Calculated properties

Ba$_{2}$CoCu$_{2}$Ir$_{3}$ [Pm, #6] by PBEsol → unit cell volume 172.5 Å³, number of formula units Z 1
CaNaSb [F-43m, #216] by HSE06 → cell volume V (12 atoms) 401.1 Å³
MnNiSn [Cmcm, #63] by r²SCAN → unit cell volume (12 atoms) 184.7 Å³
S$_{5}$Sn$_{2}$Tl$_{2}$ [C2/c, #15] by r2SCAN+rVV10 → unit cell volume (Z = 4) 934.6 Å³, volume per atom 25.96 Å³
O$_{6}$PaTl$_{2}$W [Fm-3m, #225] by r²SCAN → unit cell volume 587.2 Å³, number of atoms in the cell 40
CdPb$_{3}$Se$_{2}$Te$_{2}$ [R-3m, #166] by PBEsol → volume of the unit cell (hexagonal axes) 698.3 Å³, number of formula units Z 3
CuHfSnO5 [P21] by r2SCAN+rVV10 → unit cell volume (Z = 4) 375.7 Å³
ordered In$_{0.25}$Ga$_{0.75}$Sb [I-42m, #121] by mBEEF → volume of the conventional unit cell 486.4 Å³, number of atoms in the cell 16, volume per atom 30.40 Å³